- orthorhombic Sr<sub>3</sub>C in Cmme: N12 cell volume V 572.1 Å³, number of atoms in the cell 16
- B2 RuAl in Pm-3m: PET-MAD-S 1.6 (machine-learned potential) cell volume V (Z = 1) 26.48 Å³
- CaGeF6 in Fm-3m: TM cell volume V 535.5 Å³, number of atoms in the cell 32
- cubic CoAl<sub>2</sub> in Fm-3m: DFT (PBEsol) cell volume V 176.1 Å³, number of atoms in the cell 12
- CdHgTe2 in P-4m2: Stillinger-Weber (force field) cell volume V (4 atoms) 135.4 Å³
- tetragonal Rb<sub>2</sub>PdF<sub>4</sub> in P4/mmm: DFT (r2SCAN) cell volume V 146.0 Å³, number of atoms in the cell 7
- Ag7Ni2 in Fmmm: EAM (force field) cell volume V (36 atoms) 576.6 Å³, volume per atom 16.02 Å³
- tetragonal TiAl<sub>2</sub> in P4/nmm: DFT (r2SCAN) cell volume V 188.8 Å³, number of atoms in the cell 12
- monoclinic Ni<sub>5</sub>Pt<sub>3</sub>Al<sub>2</sub> in Pm: PET-OMat-S (machine-learned potential) cell volume V 128.1 Å³, number of formula units Z 1
- triclinic ZnNiFeGaO<sub>5</sub> in P-1: r²SCAN+U cell volume V (Z = 4) 369.0 Å³
- trigonal Ac<sub>2</sub>AsH<sub>2</sub>I in P-3m1: DFT (r2SCAN) cell volume V (6 atoms) 148.7 Å³
- tetragonal NbNi in P4/mmm: vdW-DF3-opt2 cell volume V 27.93 Å³, number of atoms in the cell 2